First-principles data

With DFT-r2SCAN, we obtain for Hf5CuSn3 (space group P63/mcm, #193) an enthalpy of formation of -0.42 eV atom⁻¹.

With r2SCAN+rVV10, we obtain for CrP2 (space group C2/m, #12) an enthalpy of formation of -0.39 eV atom⁻¹.

With DFT-r2SCAN, we obtain for LiMnTe2 (space group I41/amd) an enthalpy of formation of -0.70 eV atom⁻¹.

Calculations on Sr4NiCoFe2O12 (space group R3m, #160) with DFT-r2SCAN yield an enthalpy of formation of -2.09 eV atom⁻¹.